K3Se3Si in C2/m | r²SCAN+rVV10 | electron band mass 0.60 m_e
RbKBaSnI6 in R3 | r²SCAN+SOC | electron band mass 0.96 m_e
SrPr2Sc2O7 in I4/mmm | DFT (r2SCAN) | electron band mass 0.68 m_e
MoO6W in R3m, (0001)-plane biaxial strain: -0.5% | DFT-PBEsol | electron band mass 0.79 m_e